Calculated properties

formula	space group	method	result
In₃AlP₂N₂	Cm, no. 8	DFT-r2SCAN	unit cell volume 606.5 Å³; number of atoms in the cell 32
YTaGe	P4/nmm, no. 129	vdW-DF3-opt2	unit cell volume 124.0 Å³; number of atoms in the cell 6; volume per atom 20.67 Å³